Calculated properties

Compound	Space group	Theory	States at the Fermi level [per eV per atom]
AgHf4N2	No. 63	r2SCAN	0.31
Al3RhFe2	No. 123	r2SCAN	0.41
In2CuRh	No. 123	r2SCAN	0.36
CaK8Te6	No. 121	r2SCAN+rVV10	0.28
Ta2InC	P63/mmc	r2SCAN	0.40
Pt2Mg3Y	No. 12	r2SCAN	0.44
Ru4Sr4O11	No. 6	r2SCAN	0.34
Pd3HfSc	No. 12	r2SCAN	0.44
Sn2ScCuSe5	No. 36	r2SCAN+rVV10	0.51
BiLa6As2Te3	No. 12	r2SCAN+rVV10	0.41
GaAu5Sr	No. 119	r2SCAN	0.31
HfTaRu2	P4/mmm	r2SCAN	0.67
ZrSbH	No. 187	r2SCAN	0.003
ZrHfAsP	No. 186	r2SCAN	0.25
La2Ni2Ga	P4/mbm	r2SCAN	0.69
Ba4Pt	P2/m	r2SCAN+rVV10	0.50
Al2Rh2NiMnTi2	No. 115	r2SCAN	0.36
Pt2VSe3	P21/m	r2SCAN+rVV10	0.48
Al2Ni3La3	No. 62	r2SCAN	0.73
Ni3Ca2Ba2C5	No. 12	r2SCAN	0.16
Al3Y2Ge2	No. 12	r2SCAN	0.30
PbPd6Th	No. 123	r2SCAN	0.19
Ce2TeSe3	Pma2	r2SCAN+rVV10	0.074
PuCe2Rb2S6	No. 12	r2SCAN+rVV10	1.18